Computed values

Task: estimate the r2SCAN-L result for BePbSb₂ [I4̄2d, #122].
Answer: cell volume V 472.3 Å³ and number of formula units Z 4

Q: What does r²SCAN give for EuIr₄B₄ [P4₂/n, #86]?
A: The cell volume (Z = 2) is 232.0 Å³.

Q: What does HSEsol give for Al₃₂GeSi₁₅Te₁₆ [P4̄, #81]?
A: The cell volume V is 1658 Å³ and the number of formula units Z is 1.

Task: estimate the PET-OMat-S+D3(BJ) (machine-learned potential) result for Cd₄Te₃Se [P4̄3m, #215].
Answer: volume of the conventional unit cell 265.2 Å³ and number of formula units Z 1

Q: What does PET-OMat-S (machine-learned potential) give for HoSb [Fm-3m]?
A: The unit cell volume is 235.7 Å³ and the number of atoms in the cell is 8.

Task: estimate the PBEsol result for Ga₄NP₂Sb [P4̄m2, #115].
Answer: unit-cell volume (8 atoms) 154.7 Å³

Task: estimate the PBEsol result for In₂Ga₃SbAs₄ [R3m, #160].
Answer: volume of the unit cell (hexagonal axes) 781.4 Å³, number of formula units Z 3 and volume per atom 26.05 Å³

Q: What does MACE-MPA-0 (machine-learned potential) give for Ti₂CrN₃ [P3̄m1, #164]?
A: The unit cell volume (6 atoms) is 54.60 Å³ and the volume per atom is 9.100 Å³.

Q: What does PW91 give for Cu3Au-type PdCu₃?
A: The unit cell volume is 51.00 Å³ and the number of atoms in the cell is 4.

Task: estimate the LDA result for BaTa₂As₂O₁₁ [R3̄m, #166].
Answer: cell volume (hexagonal axes, 48 atoms) 723.4 Å³ and volume per atom 15.07 Å³

Q: What does r²SCAN give for La4ScGa3O12 [P-1]?
A: The cell volume V (Z = 1) is 244.1 Å³.

Task: estimate the r²SCAN result for Be2Si2AsP3 [C2].
Answer: conventional cell volume 275.5 Å³ and number of formula units Z 2

Q: What does HSE06 give for MoNb₂W₃ [P4/mmm, #123]?
A: The volume of the unit cell is 97.79 Å³ and the number of formula units Z is 1.

Task: estimate the r2SCAN+rVV10 result for Cs₂TlScI₆ [R3̄, #148].
Answer: unit cell volume (hexagonal axes) 1359 Å³ and number of atoms in the cell 30

Q: What does r²SCAN give for CeCuGa [Pnma, #62]?
A: The unit cell volume (12 atoms) is 239.5 Å³.

Task: estimate the PBE+U result for LiCuCoF₆ [Cmm2, #35].
Answer: conventional cell volume 400.0 Å³ and number of atoms in the cell 36

Q: What does HSE12 give for Sn₂Cu [C2/c, #15]?
A: The cell volume is 265.6 Å³ and the number of formula units Z is 4.

Q: What does r²SCAN give for rock salt RbBr [Fm3̄m, #225]?
A: The conventional cell volume (8 atoms) is 332.2 Å³.

Task: estimate the r²SCAN result for Ge₃Si [P4̄m2, #115].
Answer: unit cell volume 88.16 Å³ and number of formula units Z 1

Q: What does PET-MAD-S 1.6+D3(BJ) (machine-learned potential) give for Sc₂H₂ClBr₃ [P3m1, #156]?
A: The unit-cell volume (Z = 1) is 148.0 Å³ and the volume per atom is 18.50 Å³.

Q: What does LDA give for TlAsTe₂ [R3m, #160]?
A: The cell volume V (hexagonal axes) is 350.6 Å³ and the number of formula units Z is 3.

Q: What does PET-OMat-S (machine-learned potential) give for rhombohedral Bi [R3̄m, #166]?
A: The unit-cell volume (hexagonal axes) is 220.1 Å³ and the number of atoms in the cell is 6.

Task: estimate the SevenNet-0 (machine-learned potential) result for PtF₄ [I4₁md, #109].
Answer: cell volume (20 atoms) 271.9 Å³ and volume per atom 13.60 Å³

Task: estimate the PBE+D3(BJ) result for In₃TeSeS [Cm, #8].
Answer: unit cell volume (24 atoms) 736.6 Å³